| compound | space group | case | functional | remark | result |
|---|---|---|---|---|---|
| chalcopyrite BeSnAs2 | - | tin vacancy (VSn), in the growth regime where the defect forms most readily | r²SCAN with HSE06 band edges | - | formation energy with Fermi level at valence band top (charge -2) 4.69 eV; formation energy with Fermi level at valence band top (charge -3) 5.79 eV |
| HfS2 | Fd-3m | nitrogen substitutional on sulfur (NS), in the growth regime where the defect forms most readily | r²SCAN with HSE06 band edges | - | formation energy with Fermi level at valence band top (charge +2) 1.50 eV; formation energy with Fermi level at valence band top (charge -1) 2.12 eV |
| SrY2S4 | Pnma | zirconium substitutional on yttrium (ZrY), Wyckoff position 4c at (0.08, 0.25, 0.9), growth conditions giving the defect its lowest formation energy | r²SCAN with HSE06 band edges | further charges may be stable | formation energy with Fermi level at valence band top (charge +1) -1.98 eV; formation energy with Fermi level at valence band top (charge 0) 0.28 eV |
| RbAuBr4 | P2_1/c | hydrogen in an interstitial position (H_i), in the growth regime where the defect forms most readily | r²SCAN+rVV10 with HSE06 band edges | further charges may be stable | formation energy with Fermi level at valence band top (charge +1) -0.18 eV; formation energy with Fermi level at valence band top (charge -1) 3.55 eV |
| Li3AlN2 | Ia-3 | nitrogen-on-aluminum antisite (NAl), in the growth regime where the defect forms most readily | r²SCAN with HSE06 band edges | - | formation energy with Fermi level at valence band top (charge +2) 3.56 eV; formation energy with Fermi level at valence band top (charge +1) 4.30 eV; formation energy with Fermi level at valence band top (charge 0) 5.28 eV; formation energy with Fermi level at valence band top (charge -1) 7.73 eV; formation energy with Fermi level at valence band top (charge -2) 9.84 eV; formation energy with Fermi level at valence band top (charge -3) 13.38 eV |
| ZnSnAsP | I212121 | Gd on Zn's site, in the growth that favours it most | r²SCAN with HSE06 band edges | - | formation energy with Fermi level at valence band top (charge 0) 2.45 eV |
| zinc-blende InAs | F-43m | Ti on In's site, in the growth that favours it most | r²SCAN+rVV10 with HSE06 band edges | - | formation energy with Fermi level at valence band top (charge +1) 1.00 eV; formation energy with Fermi level at valence band top (charge 0) 1.43 eV |
| cubic AgIn5S8 | - | sulfur-on-indium antisite (SIn), crystallographic site 16e at (0.63, 0.63, 0.63), synthesis conditions most favoring the defect | r²SCAN with HSE06 band edges | further charges may be stable | formation energy with Fermi level at valence band top (charge +1) 0.74 eV; formation energy with Fermi level at valence band top (charge 0) 1.68 eV |
| Ag1 In2 Sb1 Te2 | Cmc21, no. 36 | Dy substitutional on Ag, at the chemical potential limit most favorable to the defect | r²SCAN+rVV10 with HSE06 band edges | further charges may be stable | formation energy with Fermi level at valence band top (charge +2) 1.40 eV; formation energy with Fermi level at valence band top (charge +1) 1.84 eV; formation energy with Fermi level at valence band top (charge 0) 2.12 eV |
| 2H-MoSe2 | P63/mmc | Fe on Mo's site, in the growth that favours it most | r²SCAN+rVV10 with HSE06 band edges | The perfect crystal gains by a distortion that a defect or a carrier set off in another calculation, so it is probably unstable at 0 K, and these numbers are for the undistorted form | formation energy with Fermi level at valence band top (charge +2) 1.46 eV; formation energy with Fermi level at valence band top (charge +1) 1.28 eV; formation energy with Fermi level at valence band top (charge 0) 1.61 eV; formation energy with Fermi level at valence band top (charge -1) 2.45 eV; formation energy with Fermi level at valence band top (charge -2) 3.61 eV |
| Mg4CdS5 | I-4m2 | cadmium-on-sulfur antisite (CdS), Wyckoff 4f, x = 0, y = 0.5, z = 0.05, most favourable chemical potentials for this defect | r²SCAN with HSE06 band edges | - | formation energy with Fermi level at valence band top (charge +4) -1.11 eV; formation energy with Fermi level at valence band top (charge +3) -1.27 eV; formation energy with Fermi level at valence band top (charge +2) -1.11 eV; formation energy with Fermi level at valence band top (charge +1) 1.09 eV; formation energy with Fermi level at valence band top (charge 0) 3.55 eV; formation energy with Fermi level at valence band top (charge -1) 7.13 eV |
| In3GaN4 | Cm | interstitial N, in equilibrium with the phases into which the crystal would decompose | r²SCAN with HSE06 band edges | further charges may be stable | formation energy with Fermi level at valence band top (charge +3) 1.64 eV |
| LaSbO4 | P2_1/c | oxygen self-interstitial (O_i), in the growth regime where the defect forms most readily | r²SCAN with HSE06 band edges | - | formation energy with Fermi level at valence band top (charge +2) 0.06 eV; formation energy with Fermi level at valence band top (charge +1) 0.79 eV; formation energy with Fermi level at valence band top (charge 0) 1.98 eV; formation energy with Fermi level at valence band top (charge -1) 5.03 eV; formation energy with Fermi level at valence band top (charge -2) 7.55 eV |
| Mg2CdO3 | P-3m1 | interstitial H, in the growth that favours it most | r²SCAN with HSE06 band edges | - | formation energy with Fermi level at valence band top (charge +1) -1.02 eV; formation energy with Fermi level at valence band top (charge 0) 2.60 eV; formation energy with Fermi level at valence band top (charge -1) 6.57 eV |
| Ga4SbAs3 | P-43m | antimony self-interstitial (Sb_i), in the growth regime where the defect forms most readily | r²SCAN+rVV10 with HSE06 band edges | - | formation energy with Fermi level at valence band top (charge +3) 3.73 eV; formation energy with Fermi level at valence band top (charge +2) 3.53 eV; formation energy with Fermi level at valence band top (charge +1) 3.27 eV |
| Y2Si2O7 | P2_1/m | silicon vacancy (VSi), crystallographic site 2e at (0.15, 0.25, 0.57), synthesis conditions most favoring the defect | r²SCAN with HSE06 band edges | - | formation energy with Fermi level at valence band top (charge -3) 15.39 eV; formation energy with Fermi level at valence band top (charge -4) 19.16 eV |